Calculated properties

We ran HSE06 + spin-orbit coupling on mobile holes (h⁺) in monoclinic lanthanum dititanate (remark: The holes are so heavy that they may hop rather than move in bands, which the calculation assumes) and found that its Seebeck coefficient at 300 K (doping 1e+18 per cm³) is 683 μV/K, its Seebeck coefficient at 300 K (doping 1e+19 per cm³) is 485 μV/K, its Seebeck coefficient at 300 K (doping 1e+20 per cm³) is 290 μV/K and its Seebeck coefficient at 300 K (doping 1e+21 per cm³) is 111 μV/K. When mobile holes (h⁺) in Zr2CaSrO6 (space group Cmmm, orthorhombic) is calculated with HSE06 + spin-orbit coupling, the Seebeck coefficient at 300 K (doping 1e+18 per cm³) is 605 μV/K, the Seebeck coefficient at 300 K (doping 1e+19 per cm³) is 409 μV/K, the Seebeck coefficient at 300 K (doping 1e+20 per cm³) is 227 μV/K and the Seebeck coefficient at 300 K (doping 1e+21 per cm³) is 99 μV/K. We ran r2SCAN + spin-orbit coupling on mobile holes (h⁺) in tin disulfide (SnS2) (space group R-3m, rhombohedral) and found that its Seebeck coefficient at 300 K (doping 1e+18 per cm³) is 757 μV/K, its Seebeck coefficient at 300 K (doping 1e+19 per cm³) is 558 μV/K, its Seebeck coefficient at 300 K (doping 1e+20 per cm³) is 361 μV/K and its Seebeck coefficient at 300 K (doping 1e+21 per cm³) is 170 μV/K. We ran HSE06 + spin-orbit coupling on electrons in Ba2SrIn2As4 (space group C2/m) and found that its Seebeck coefficient at 300 K (doping 1e+18 per cm³) is -420 μV/K, its Seebeck coefficient at 300 K (doping 1e+19 per cm³) is -238 μV/K, its Seebeck coefficient at 300 K (doping 1e+20 per cm³) is -106 μV/K and its Seebeck coefficient at 300 K (doping 1e+21 per cm³) is -13 μV/K. When holes in Ba3Sn2 (space group P43212) is calculated with HSE06 + spin-orbit coupling, the Seebeck coefficient at 300 K (doping 1e+18 per cm³) is 635 μV/K, the Seebeck coefficient at 300 K (doping 1e+19 per cm³) is 437 μV/K, the Seebeck coefficient at 300 K (doping 1e+20 per cm³) is 246 μV/K and the Seebeck coefficient at 300 K (doping 1e+21 per cm³) is 75 μV/K. We ran r2SCAN + spin-orbit coupling on conduction-band electrons in LaKO2 (space group R-3m, rhombohedral) and found that its Seebeck coefficient at 300 K (doping 1e+18 per cm³) is -574 μV/K, its Seebeck coefficient at 300 K (doping 1e+19 per cm³) is -376 μV/K, its Seebeck coefficient at 300 K (doping 1e+20 per cm³) is -188 μV/K and its Seebeck coefficient at 300 K (doping 1e+21 per cm³) is -56 μV/K. When conduction-band electrons in SnTiS3 (space group Pnma, orthorhombic) is calculated with HSE06 + spin-orbit coupling, the Seebeck coefficient at 300 K (doping 1e+18 per cm³) is -614 μV/K, the Seebeck coefficient at 300 K (doping 1e+19 per cm³) is -416 μV/K, the Seebeck coefficient at 300 K (doping 1e+20 per cm³) is -222 μV/K and the Seebeck coefficient at 300 K (doping 1e+21 per cm³) is -59 μV/K. When mobile holes (h⁺) in Ir4Si5 (space group P21/m, monoclinic) is calculated with HSE06 + spin-orbit coupling, the Seebeck coefficient at 300 K (doping 1e+18 per cm³) is -2 μV/K, the Seebeck coefficient at 300 K (doping 1e+19 per cm³) is -2 μV/K, the Seebeck coefficient at 300 K (doping 1e+20 per cm³) is -1 μV/K and the Seebeck coefficient at 300 K (doping 1e+21 per cm³) is -2 μV/K. When conduction-band electrons in Cs3As5O9 (space group P31m, trigonal) is calculated with HSE06 + spin-orbit coupling, the Seebeck coefficient at 300 K (doping 1e+18 per cm³) is -439 μV/K, the Seebeck coefficient at 300 K (doping 1e+19 per cm³) is -246 μV/K, the Seebeck coefficient at 300 K (doping 1e+20 per cm³) is -88 μV/K and the Seebeck coefficient at 300 K (doping 1e+21 per cm³) is -25 μV/K. We ran r2SCAN + spin-orbit coupling on mobile holes (h⁺) in SnAlCuS4 (space group Imma, orthorhombic) (remark: The undoped crystal's own electrons and holes change the coefficient by 10 μV/K or more up to 10¹⁸ per cm³ at 600 K and up to 10¹⁹ at 900 K, and the second set's often at heavier doping and lower temperature too. Those values, of which some even have their sign reversed, hang on the gap, and on giving electrons and holes the same relaxation time. r2SCAN usually makes a gap too narrow. HSE06 gives these bands a gap of 1.46 eV) and found that its Seebeck coefficient at 300 K (doping 1e+18 per cm³) is 700 μV/K, its Seebeck coefficient at 300 K (doping 1e+19 per cm³) is 501 μV/K, its Seebeck coefficient at 300 K (doping 1e+20 per cm³) is 304 μV/K and its Seebeck coefficient at 300 K (doping 1e+21 per cm³) is 117 μV/K. When conduction-band electrons in orthorhombic GaScSr2O5 is calculated with r2SCAN + spin-orbit coupling, the Seebeck coefficient at 300 K (doping 1e+18 per cm³) is -398 μV/K, the Seebeck coefficient at 300 K (doping 1e+19 per cm³) is -208 μV/K and the Seebeck coefficient at 300 K (doping 1e+20 per cm³) is -66 μV/K. When conduction-band electrons in In2(C2O4)(SeO3)2·4H2O (space group P-1, triclinic) is calculated with r2SCAN + spin-orbit coupling (remark: The electrons are so heavy that they may hop rather than move in bands, which the calculation assumes), the Seebeck coefficient at 300 K (doping 1e+18 per cm³) is -699 μV/K, the Seebeck coefficient at 300 K (doping 1e+19 per cm³) is -501 μV/K, the Seebeck coefficient at 300 K (doping 1e+20 per cm³) is -303 μV/K and the Seebeck coefficient at 300 K (doping 1e+21 per cm³) is -106 μV/K. We ran HSE06 + spin-orbit coupling on conduction-band electrons in InAl3B4O12 (space group R32, rhombohedral) and found that its Seebeck coefficient at 300 K (doping 1e+18 per cm³) is -419 μV/K, its Seebeck coefficient at 300 K (doping 1e+19 per cm³) is -228 μV/K and its Seebeck coefficient at 300 K (doping 1e+20 per cm³) is -77 μV/K. We ran r2SCAN + spin-orbit coupling on conduction-band electrons in lithium orthotantalate (Li3TaO4) (space group P2/c, monoclinic) and found that its Seebeck coefficient at 300 K (doping 1e+18 per cm³) is -721 μV/K, its Seebeck coefficient at 300 K (doping 1e+19 per cm³) is -523 μV/K, its Seebeck coefficient at 300 K (doping 1e+20 per cm³) is -325 μV/K and its Seebeck coefficient at 300 K (doping 1e+21 per cm³) is -133 μV/K. We ran HSE06 + spin-orbit coupling on electrons in rutile MgF2 (space group P42/mnm) and found that its Seebeck coefficient at 300 K (doping 1e+18 per cm³) is -412 μV/K, its Seebeck coefficient at 300 K (doping 1e+19 per cm³) is -221 μV/K and its Seebeck coefficient at 300 K (doping 1e+20 per cm³) is -72 μV/K. When holes in PbZrF6 (space group Cmme) is calculated with HSE06 + spin-orbit coupling, the Seebeck coefficient at 300 K (doping 1e+18 per cm³) is 571 μV/K, the Seebeck coefficient at 300 K (doping 1e+19 per cm³) is 375 μV/K, the Seebeck coefficient at 300 K (doping 1e+20 per cm³) is 199 μV/K and the Seebeck coefficient at 300 K (doping 1e+21 per cm³) is 80 μV/K. We ran r2SCAN + spin-orbit coupling on holes in Zn5Al2S8 (space group I-4m2) and found that its Seebeck coefficient at 300 K (doping 1e+18 per cm³) is 652 μV/K, its Seebeck coefficient at 300 K (doping 1e+19 per cm³) is 455 μV/K, its Seebeck coefficient at 300 K (doping 1e+20 per cm³) is 271 μV/K and its Seebeck coefficient at 300 K (doping 1e+21 per cm³) is 119 μV/K. When mobile holes (h⁺) in barytocalcite barium calcium carbonate is calculated with HSE06 + spin-orbit coupling, the Seebeck coefficient at 300 K (doping 1e+18 per cm³) is 645 μV/K, the Seebeck coefficient at 300 K (doping 1e+19 per cm³) is 447 μV/K, the Seebeck coefficient at 300 K (doping 1e+20 per cm³) is 252 μV/K and the Seebeck coefficient at 300 K (doping 1e+21 per cm³) is 79 μV/K. When electrons in TlC3H2S (space group P-1) is calculated with HSE06 + spin-orbit coupling, the Seebeck coefficient at 300 K (doping 1e+18 per cm³) is -456 μV/K, the Seebeck coefficient at 300 K (doping 1e+19 per cm³) is -266 μV/K, the Seebeck coefficient at 300 K (doping 1e+20 per cm³) is -129 μV/K and the Seebeck coefficient at 300 K (doping 1e+21 per cm³) is -56 μV/K. When mobile holes (h⁺) in CsCl-type calcium oxide is calculated with HSE06 + spin-orbit coupling, the Seebeck coefficient at 300 K (doping 1e+18 per cm³) is 598 μV/K, the Seebeck coefficient at 300 K (doping 1e+19 per cm³) is 401 μV/K, the Seebeck coefficient at 300 K (doping 1e+20 per cm³) is 211 μV/K and the Seebeck coefficient at 300 K (doping 1e+21 per cm³) is 71 μV/K. We ran HSE06 + spin-orbit coupling on mobile holes (h⁺) in InHg2CuS4 (space group Pmn21, orthorhombic) and found that its Seebeck coefficient at 300 K (doping 1e+18 per cm³) is 560 μV/K, its Seebeck coefficient at 300 K (doping 1e+19 per cm³) is 365 μV/K, its Seebeck coefficient at 300 K (doping 1e+20 per cm³) is 186 μV/K and its Seebeck coefficient at 300 K (doping 1e+21 per cm³) is 63 μV/K. When conduction-band electrons in LiB13C2 (space group Imma, orthorhombic) is calculated with r2SCAN + spin-orbit coupling, the Seebeck coefficient at 300 K (doping 1e+18 per cm³) is -567 μV/K, the Seebeck coefficient at 300 K (doping 1e+19 per cm³) is -370 μV/K, the Seebeck coefficient at 300 K (doping 1e+20 per cm³) is -183 μV/K and the Seebeck coefficient at 300 K (doping 1e+21 per cm³) is -61 μV/K. We ran r2SCAN + spin-orbit coupling on holes in AgTaS3 (space group Cmcm) (remark: The undoped crystal's own electrons and holes change the coefficient by 10 μV/K or more up to 10¹⁹ per cm³ at 300 K, up to 10²⁰ at 600 K and up to 10²⁰ at 900 K, and the second set's often at heavier doping and lower temperature too. Those values hang on the gap, and on giving electrons and holes the same relaxation time. r2SCAN usually makes a gap too narrow. HSE06 gives these bands a gap of 0.41 eV) and found that its Seebeck coefficient at 300 K (doping 1e+18 per cm³) is 43 μV/K, its Seebeck coefficient at 300 K (doping 1e+19 per cm³) is 127 μV/K, its Seebeck coefficient at 300 K (doping 1e+20 per cm³) is 79 μV/K and its Seebeck coefficient at 300 K (doping 1e+21 per cm³) is 25 μV/K. When mobile holes (h⁺) in AlAgP2S6 (space group C2, monoclinic) is calculated with r2SCAN + spin-orbit coupling, the Seebeck coefficient at 300 K (doping 1e+18 per cm³) is 528 μV/K, the Seebeck coefficient at 300 K (doping 1e+19 per cm³) is 334 μV/K, the Seebeck coefficient at 300 K (doping 1e+20 per cm³) is 176 μV/K and the Seebeck coefficient at 300 K (doping 1e+21 per cm³) is 89 μV/K.